Computed values

At the r2SCAN+U level, Ni1 O8 Pd1 V2 in P-3m1, trigonal shows a vibrational entropy (50 K) of 10 J/(mol K), a vibrational entropy (100 K) of 44 J/(mol K), a vibrational entropy (200 K) of 134 J/(mol K), a vibrational entropy (298 K) of 214 J/(mol K), a vibrational entropy (600 K) of 386 J/(mol K) and a vibrational entropy (1000 K) of 530 J/(mol K).

At the DFT-r2SCAN level, Mg1 Rh4 Sn2 in R-3m, rhombohedral shows an energy above hull of 78 meV/atom, a cohesive energy of 4.75 eV/atom, a states at Fermi level of 0.37 per eV per atom, an unenhanced Sommerfeld coefficient of 6.09 mJ/(mol K²), a density of 9.56 g/cm³ and a formation energy with spin-orbit coupling of -0.459 eV/atom.